Calculated properties

- rhombohedral PbZrO₃ (R3m, No. 160): SevenNet-l3i5 (machine-learned potential) volume of the unit cell (hexagonal axes, 15 atoms) 229.7 Å³
- orthorhombic YPd₂Ga (Pnma, No. 62): PET-OMAD-S (machine-learned potential) conventional cell volume 283.9 Å³, number of atoms in the cell 16
- monoclinic AuGa₃O₆ (P2₁/m, No. 11): r2SCAN meta-GGA unit cell volume 243.2 Å³, number of atoms in the cell 20
- Ta5W (P2/m): BEEF-vdW unit-cell volume 107.6 Å³, number of formula units Z 1